First-principles data

Ag2CdSiSSe3 (#8), (001) in-plane biaxial strain of +1% by DFT-PBEsol -> wavenumber of the lowest-lying optical phonon at the Brillouin zone centre (negative if imaginary) 28.59 cm-1
ZnHg3Se4 (#38) by PET-MAD-S 1.6 (machine-learned potential) -> wavenumber of the lowest-lying optical phonon at the Brillouin zone centre (negative if imaginary) 16.30 cm-1
Si3C (Imm2), on the lattice of Ge3C by DFT-r2SCAN -> wavenumber of the lowest-lying optical phonon at the Brillouin zone centre (negative if imaginary) 115.8 cm-1
Ca3PI3 (#6), constrained to the Cd3PI3 lattice by DFT-PBEsol -> wavenumber of the lowest-lying optical phonon at the Brillouin zone centre (negative if imaginary) 32.65 cm-1
HfAu4 (I4/m), +1% uniaxial strain along [001] by HISS -> wavenumber of the lowest-lying optical phonon at the Brillouin zone centre (negative if imaginary) 79.15 cm-1
Mg3Zn2Cu (#65) by PET-OMat-S (machine-learned potential) -> wavenumber of the lowest-lying optical phonon at the Brillouin zone centre (negative if imaginary) 14.07 cm-1
BiAlO3 (#148), constrained to the BiGaO3 lattice by rVV10 (remark: doubtful: it relaxed to a cell whose proportions differ from the given one's by over 8%) -> wavenumber of the lowest-lying optical phonon at the Brillouin zone centre (negative if imaginary) 104.2 cm-1
Mg5Se2Te3 (I-4m2), on the lattice of Mg5S2Te3 by DFT-r2SCAN -> wavenumber of the lowest-lying optical phonon at the Brillouin zone centre (negative if imaginary) 39.54 cm-1, mean electronic dielectric constant ε_∞ 4.784, direction-averaged n(0) 2.187, birefringence Δn (n_e − n_o) -0.002